Calculated properties

Formula; Space group; Functional; Result
Sr₂Rh₂Cd; Immm; r2SCAN; "Sr-site V_zz -5.55 ×10²¹ V/m²; EFG asymmetry parameter η at the Sr site 0.64; magnitude of the Sr quadrupole coupling constant 40.9 MHz; highest Sr NQR frequency 6.59 MHz; Rh-site V_zz -3.73 ×10²¹ V/m²; EFG asymmetry parameter η at the Rh site 0.25"
PtIn₃Ga; C2/m; r2SCAN; "Ga-site V_zz 8.84 ×10²¹ V/m²; EFG asymmetry parameter η at the Ga site 0.17; magnitude of the Ga quadrupole coupling constant 36.5 MHz; highest Ga NQR frequency 18.4 MHz"
ScNiSn₂; Cmcm; r2SCAN; "Sc-site V_zz -0.17 ×10²¹ V/m²; EFG asymmetry parameter η at the Sc site 0.32; magnitude of the Sc quadrupole coupling constant 0.879 MHz; highest Sc NQR frequency 0.186 MHz; Ni-site V_zz -1.44 ×10²¹ V/m²; EFG asymmetry parameter η at the Ni site 0.03"
CaCrO₃; P1̄; r2SCAN+U; "Ca-site V_zz 0.85 ×10²¹ V/m²; EFG asymmetry parameter η at the Ca site 0.70; magnitude of the Ca quadrupole coupling constant 0.835 MHz; highest Ca NQR frequency 0.170 MHz; Cr-site V_zz -5.66 ×10²¹ V/m²; EFG asymmetry parameter η at the Cr site 0.74"
K₆Co₂O₇; P2₁/c; r2SCAN+U; "Co-site V_zz 6.87 ×10²¹ V/m²; EFG asymmetry parameter η at the Co site 0.02; magnitude of the Co quadrupole coupling constant 69.8 MHz; highest Co NQR frequency 14.9 MHz"
LaSnSe; P4/nmm; r2SCAN+rVV10; "La-site V_zz 1.69 ×10²¹ V/m²; EFG asymmetry parameter η at the La site 0.00; magnitude of the La quadrupole coupling constant 8.40 MHz; highest La NQR frequency 1.80 MHz; Sn-site V_zz -21.4 ×10²¹ V/m²; EFG asymmetry parameter η at the Sn site 0.00"
Pd₈Zn₂In; C2/m; r2SCAN; "Zn-site V_zz -1.56 ×10²¹ V/m²; EFG asymmetry parameter η at the Zn site 0.16; magnitude of the Zn quadrupole coupling constant 4.60 MHz; highest Zn NQR frequency 1.37 MHz; In-site V_zz -4.31 ×10²¹ V/m²; EFG asymmetry parameter η at the In site 0.63"
PuNi; Cmcm; r2SCAN; "Ni-site V_zz 3.80 ×10²¹ V/m²; EFG asymmetry parameter η at the Ni site 0.76; magnitude of the Ni quadrupole coupling constant 14.9 MHz; highest Ni NQR frequency 8.14 MHz"
C14H10F3NO; P-1; r2SCAN+rVV10; "O-site V_zz -15.3 ×10²¹ V/m²; EFG asymmetry parameter η at the O site 0.25; magnitude of the O quadrupole coupling constant 9.48 MHz; highest O NQR frequency 2.81 MHz; N-site V_zz -7.17 ×10²¹ V/m²; EFG asymmetry parameter η at the N site 0.24"
RbPb2F5; Immm; r2SCAN; "Rb-site V_zz -1.80 ×10²¹ V/m²; EFG asymmetry parameter η at the Rb site 0.25; magnitude of the Rb quadrupole coupling constant 5.80 MHz; highest Rb NQR frequency 2.93 MHz; Pb-site V_zz -10.2 ×10²¹ V/m²; EFG asymmetry parameter η at the Pb site 0.34"
Ba₂BiV₃O₁₁; P2₁/c; r2SCAN; "Bi-site V_zz -20.4 ×10²¹ V/m²; EFG asymmetry parameter η at the Bi site 0.25; magnitude of the Bi quadrupole coupling constant 208 MHz; highest Bi NQR frequency 34.5 MHz"
ordered Mg₁.₅Zn₀.₅Ni; Fd3̄m; r2SCAN; "Mg-site V_zz -1.33 ×10²¹ V/m²; EFG asymmetry parameter η at the Mg site 0.47; magnitude of the Mg quadrupole coupling constant 6.40 MHz; highest Mg NQR frequency 1.85 MHz; Ni-site V_zz -1.19 ×10²¹ V/m²; EFG asymmetry parameter η at the Ni site 0.00"
Ca₂NiPd₄As₃; P4̄m2; r2SCAN; "Ca-site V_zz -0.37 ×10²¹ V/m²; EFG asymmetry parameter η at the Ca site 0.29; magnitude of the Ca quadrupole coupling constant 0.361 MHz; highest Ca NQR frequency 0.077 MHz; Ni-site V_zz -4.12 ×10²¹ V/m²; EFG asymmetry parameter η at the Ni site 0.00"
Ni6Pt2Sb; P-1; r2SCAN; "Sb-site V_zz -7.85 ×10²¹ V/m²; EFG asymmetry parameter η at the Sb site 0.75; magnitude of the Sb quadrupole coupling constant 103 MHz; highest Sb NQR frequency 28.4 MHz"
Ca₂PbSnTe₄; P4/mmm; r2SCAN+rVV10; "Ca-site V_zz 0.049 ×10²¹ V/m²; EFG asymmetry parameter η at the Ca site 0.00; magnitude of the Ca quadrupole coupling constant 0.048 MHz; highest Ca NQR frequency 0.010 MHz; Pb-site V_zz 2.38 ×10²¹ V/m²; EFG asymmetry parameter η at the Pb site 0.00"
Sc₂RhGe₂; P4/mbm; r2SCAN; "Sc-site V_zz -1.23 ×10²¹ V/m²; EFG asymmetry parameter η at the Sc site 0.53; magnitude of the Sc quadrupole coupling constant 6.57 MHz; highest Sc NQR frequency 1.37 MHz; Rh-site V_zz -4.37 ×10²¹ V/m²; EFG asymmetry parameter η at the Rh site 0.00"
Sc₁₄HfNb; Amm2; r2SCAN; "Hf-site V_zz -14.7 ×10²¹ V/m²; EFG asymmetry parameter η at the Hf site 0.90; magnitude of the Hf quadrupole coupling constant 1200 MHz; highest Hf NQR frequency 235 MHz; Nb-site V_zz 4.51 ×10²¹ V/m²; EFG asymmetry parameter η at the Nb site 0.80"
LiH₂F₃; Pnma; r2SCAN+rVV10; "Li-site V_zz -0.029 ×10²¹ V/m²; EFG asymmetry parameter η at the Li site 0.83; magnitude of the Li quadrupole coupling constant 0.028 MHz; highest Li NQR frequency 0.016 MHz"
LiAgPbBr₄; Imma; r2SCAN+rVV10; "Li-site V_zz 0.039 ×10²¹ V/m²; EFG asymmetry parameter η at the Li site 0.07; magnitude of the Li quadrupole coupling constant 0.038 MHz; highest Li NQR frequency 0.019 MHz; Ag-site V_zz -6.23 ×10²¹ V/m²; EFG asymmetry parameter η at the Ag site 0.54"
SrAu₆Ge₂; P4/mmm; r2SCAN; "Sr-site V_zz -1.99 ×10²¹ V/m²; EFG asymmetry parameter η at the Sr site 0.00; magnitude of the Sr quadrupole coupling constant 14.7 MHz; highest Sr NQR frequency 2.45 MHz; Ge-site V_zz 5.57 ×10²¹ V/m²; EFG asymmetry parameter η at the Ge site 0.00"
V₂MnFe; P4/mmm; r2SCAN; "V-site V_zz 0.58 ×10²¹ V/m²; EFG asymmetry parameter η at the V site 0.81; magnitude of the V quadrupole coupling constant 0.733 MHz; highest V NQR frequency 0.146 MHz; Mn-site V_zz -0.54 ×10²¹ V/m²; EFG asymmetry parameter η at the Mn site 0.00"
Ca₂AgBiS₄; Fmm2; r2SCAN; "Bi-site V_zz -5.63 ×10²¹ V/m²; EFG asymmetry parameter η at the Bi site 0.58; magnitude of the Bi quadrupole coupling constant 57.4 MHz; highest Bi NQR frequency 9.31 MHz"
CsBeH₃; C2/m; r2SCAN; "Cs-site V_zz -3.59 ×10²¹ V/m²; EFG asymmetry parameter η at the Cs site 0.92; magnitude of the Cs quadrupole coupling constant 0.298 MHz; highest Cs NQR frequency 0.058 MHz; Be-site V_zz 0.68 ×10²¹ V/m²; EFG asymmetry parameter η at the Be site 0.34"
La₂YRu; Pnma; r2SCAN; "La-site V_zz 8.23 ×10²¹ V/m²; EFG asymmetry parameter η at the La site 0.79; magnitude of the La quadrupole coupling constant 41.0 MHz; highest La NQR frequency 8.20 MHz; Y-site V_zz -8.02 ×10²¹ V/m²; EFG asymmetry parameter η at the Y site 0.61"
SrIrZn₂; Cmcm; r2SCAN; "Sr-site V_zz -7.85 ×10²¹ V/m²; EFG asymmetry parameter η at the Sr site 0.96; magnitude of the Sr quadrupole coupling constant 57.9 MHz; highest Sr NQR frequency 8.88 MHz; Zn-site V_zz 6.92 ×10²¹ V/m²; EFG asymmetry parameter η at the Zn site 0.18"
V₇Cr; I4/mmm; r2SCAN; Cr-site V_zz 0.00 ×10²¹ V/m²
MgRh₂Si₂; I4/mmm; r2SCAN; "Mg-site V_zz -0.73 ×10²¹ V/m²; EFG asymmetry parameter η at the Mg site 0.00; magnitude of the Mg quadrupole coupling constant 3.53 MHz; highest Mg NQR frequency 1.06 MHz; Rh-site V_zz 1.11 ×10²¹ V/m²; EFG asymmetry parameter η at the Rh site 0.00"
LaFeNi₂; R3̄m; r2SCAN; "Ni-site V_zz 4.88 ×10²¹ V/m²; EFG asymmetry parameter η at the Ni site 0.00; magnitude of the Ni quadrupole coupling constant 19.1 MHz; highest Ni NQR frequency 9.57 MHz"
TlNdS₂; R3̄m; r2SCAN+rVV10; "Tl-site V_zz -5.99 ×10²¹ V/m²; EFG asymmetry parameter η at the Tl site 0.00; S-site V_zz 0.99 ×10²¹ V/m²; EFG asymmetry parameter η at the S site 0.00; magnitude of the S quadrupole coupling constant 1.66 MHz; highest S NQR frequency 0.830 MHz"
ScTi₂InC; P4/mmm; r2SCAN; "Sc-site V_zz -8.36 ×10²¹ V/m²; EFG asymmetry parameter η at the Sc site 0.00; magnitude of the Sc quadrupole coupling constant 44.5 MHz; highest Sc NQR frequency 9.53 MHz; Ti-site V_zz -12.4 ×10²¹ V/m²; EFG asymmetry parameter η at the Ti site 0.16"
CsBe₂AcF₈; R3̄; r2SCAN; "Cs-site V_zz 7.92 ×10²¹ V/m²; EFG asymmetry parameter η at the Cs site 0.00; magnitude of the Cs quadrupole coupling constant 0.657 MHz; highest Cs NQR frequency 0.141 MHz; Be-site V_zz -0.41 ×10²¹ V/m²; EFG asymmetry parameter η at the Be site 0.00"
Ba₃ZrTi₂O₉; P3̄m1; r2SCAN; "Zr-site V_zz -0.81 ×10²¹ V/m²; EFG asymmetry parameter η at the Zr site 0.00; magnitude of the Zr quadrupole coupling constant 3.46 MHz; highest Zr NQR frequency 1.04 MHz; Ti-site V_zz 0.101 ×10²¹ V/m²; EFG asymmetry parameter η at the Ti site 0.00"